Q: What does GLLB-SC give for B2NP (I-42d)?
A: The mean electron mass is 0.36 electron masses.

Q: What does linear response in PBEsol give for cubic CaTl3 (#221)?
A: The electron-phonon coupling λ is 0.72.

Q: What does DFT (PBEsol) give for ilmenite cadmium titanate (#148)?
A: The elastic constant C33 is 214.2 GPa, the elastic constant C44 is 39.28 GPa, the Poisson's ratio (Hill average) is 0.357, the longitudinal speed of sound in a polycrystal is 6.360 km/s, the transverse speed of sound in a polycrystal is 2.996 km/s and the elastic Debye temperature is 441.2 K.
As measured, it has a longitudinal speed of sound of 6.49 km/s (ilmenite structure, polycrystal) and a transverse speed of sound of 3.23 km/s (ilmenite structure, polycrystal).

Task: estimate the PET-OMat-S (machine-learned potential) result for trigonal AgCuIn2 (#164).
Answer: elastic constant C11 58.18 GPa, elastic constant C12 55.49 GPa, elastic constant C13 46.26 GPa, elastic constant C33 89.47 GPa and elastic constant C44 22.70 GPa